According to DFT-r2SCAN, La5Au (Cm) has a states at the Fermi level per eV per atom of its element (La 5d) of 0.99, a states at the Fermi level per eV per atom of its element (La 4f) of 0.11 and a states at the Fermi level per eV per atom of its element (Au 5d) of 0.088.
At the DFT-r2SCAN level, Sr$_{8}$Pd$_{5}$Pt (No. 82) shows a states at the Fermi level per eV per atom of its element (Sr 4d) of 0.38, a states at the Fermi level per eV per atom of its element (Pd 4d) of 0.054 and a states at the Fermi level per eV per atom of its element (Pt 5d) of 0.071.